Computed values

- Ba4Bi2Te (space group I-42d, #122): r2SCAN cell volume V (28 atoms) 1201 Å³
- Li2MnW2O8 (space group P-1, #2): r2SCAN+U cell volume V (Z = 1) 140.3 Å³
- NbPd2Al (space group P4/mmm, #123): HSE06 cell volume V 60.04 Å³, number of formula units Z 1, volume per atom 15.01 Å³
- VMoC2 (space group R-3m): PBEsol cell volume V (hexagonal axes) 113.6 Å³, number of formula units Z 3, volume per atom 9.464 Å³
- HfTa3Ni2 (space group Fmm2): r2SCAN cell volume V 381.6 Å³, number of atoms in the cell 24, volume per atom 15.90 Å³
- YAu3 (space group Pmmn, #59): r2SCAN cell volume V (Z = 2) 158.6 Å³
- CuNiS2 (space group P-4m2, #115): r2SCAN cell volume V (Z = 1) 67.20 Å³
- Mn5Te6 (space group R-3, #148): PBEsol cell volume V (hexagonal axes) 704.0 Å³, number of formula units Z 3, volume per atom 21.33 Å³
- TiNbWAl (space group P4mm, #99): BEEF-vdW cell volume V 66.46 Å³, number of atoms in the cell 4
- alpha-NiS (space group P63/mmc): vdW-DF-C09 cell volume V (4 atoms) 51.97 Å³
- SrCrSnAs2 (space group P4/nmm, #129): r2SCAN cell volume V 260.0 Å³, number of atoms in the cell 10
- rock-salt SnSe (space group Fm-3m): LDA cell volume V 204.0 Å³, number of atoms in the cell 8
- Hf2ZrSn2N2 (space group P6_3/mmc, #194): r2SCAN cell volume V 233.0 Å³, number of formula units Z 2
- MnI3 (space group C2/m, #12): r2SCAN+U+rVV10 cell volume V (Z = 4) 552.6 Å³
- A15 V3Sb: r2SCAN cell volume V 118.0 Å³, number of atoms in the cell 8, volume per atom 14.75 Å³
- Hf2TiTe6 (space group R-3, #148): r2SCAN+D3(BJ) cell volume V (hexagonal axes, 27 atoms) 799.0 Å³
- ordered Mg0.5Zn0.5O (space group R-3m, #166): LDA cell volume V (hexagonal axes) 221.0 Å³, number of atoms in the cell 24
- Ir3Ag (space group P4/mmm, #123): PET-OMAD-S (machine-learned potential) cell volume V (4 atoms) 58.78 Å³, volume per atom 14.69 Å³
- TaAgCo2 (space group P4/mmm): LDA cell volume V (4 atoms) 52.54 Å³
- BeInAlS4 (space group I-4): r2SCAN+rVV10 cell volume V (Z = 2) 285.7 Å³, volume per atom 20.41 Å³
- LaGaSi (space group Pmmm, #47): r2SCAN cell volume V (Z = 2) 135.1 Å³
- La2GaN3 (space group C2/c, #15): HSE06 cell volume V 742.1 Å³, number of atoms in the cell 48
- Ba3Sr3P3ICl2 (space group Cm, #8): PET-OMat-S (machine-learned potential) cell volume V 845.9 Å³, number of formula units Z 2
- Cd3ZnS3Se (space group Ima2): PET-OMat-S (machine-learned potential) cell volume V 813.7 Å³, number of atoms in the cell 32